Calculated properties

| Crystal | Functional | Remark | Result | experiment |
|---|---|---|---|---|
| ScSi/AlGaAs2(001) metal-semiconductor junction | r2SCAN with HSE06 band edges | this method failed a lab check: a barrier's change between two contacts on one III–V crystal; this method failed a lab check: a barrier's change between two nitrides or other such compounds on Si or Ge | Schottky barrier Φn 0.58 eV; Schottky barrier Φp 1.16 eV | - |
| CaSn3/O-terminated diamond(111) metal-semiconductor junction | r2SCAN with HSE06 band edges | this method failed its lab check | Schottky barrier Φn 4.18 eV; Schottky barrier Φp 1.11 eV | - |
| 1L-PtSe2 on a WSi2(110) electrode | r2SCAN+rVV10 with HSE06 band edges | this method failed a lab check: a barrier's change between two contacts, against spectra | Schottky barrier Φn 0.883 eV; Schottky barrier Φp 0.858 eV | - |
| Na(110) on ZrO2(210) (polar orthorhombic hafnia structure) | r2SCAN+rVV10 with HSE06 band edges | - | Schottky barrier Φn 0.780 eV | - |
| Er/CdTe(001) metal-semiconductor junction | r2SCAN with HSE06 band edges | this method failed a lab check: a barrier's change between two contacts on one III–V crystal; this method failed a lab check: a barrier's change between two nitrides or other such compounds on Si or Ge; 4f levels left out | Schottky barrier Φn -0.27 eV; Schottky barrier Φp 1.52 eV | - |
| Cd on InAs(001) | r2SCAN with HSE06 band edges | this method failed a lab check: a barrier's change between two contacts on one III–V crystal; this method failed a lab check: a barrier's change between two nitrides or other such compounds on Si or Ge | Schottky barrier Φn -0.233 eV; Schottky barrier Φp 0.483 eV | - |
| Hf-ended orthorhombic perovskite-structured SrHfO3(101)/Cu(001) interface | r2SCAN+rVV10 with HSE06 band edges | - | Schottky barrier Φn 2.45 eV | - |
| Pb/4H-SiC(000-1) metal-semiconductor junction | r2SCAN with HSE06 band edges | this method failed its lab check | Schottky barrier Φn 2.77 eV; Schottky barrier Φp 0.37 eV | - |
| Pt7Cu/AlGaN2(0001) metal-semiconductor junction | r2SCAN with HSE06 band edges | this method failed its lab check | Schottky barrier Φn 2.54 eV; Schottky barrier Φp 1.64 eV | - |
| TaSi2/GaAs(100) metal-semiconductor junction | r2SCAN with HSE06 band edges | this method failed a lab check: a barrier's change between two contacts on one III–V crystal; this method failed a lab check: a barrier's change between two nitrides or other such compounds on Si or Ge | Schottky barrier Φn 0.469 eV; Schottky barrier Φp 0.756 eV | TaSi2 on GaAs: Schottky barrier for electrons 0.78 eV (n-type, sputtered TaSi2 contact, anneal state unclear) |
| oP10-CrB4(100)/perovskite SrBiO3(011) interface | r2SCAN+rVV10 with HSE06 band edges | this method failed a lab check: a barrier's change between two metals on one substrate | Schottky barrier Φn 0.03 eV; Schottky barrier Φp 1.06 eV | - |
| tetragonal PdHg(111)/tetragonal SnO(001) interface | r2SCAN+rVV10 with HSE06 band edges | this method failed a lab check: a barrier's change between two metals on one substrate | Schottky barrier Φn -0.23 eV; Schottky barrier Φp 0.47 eV | - |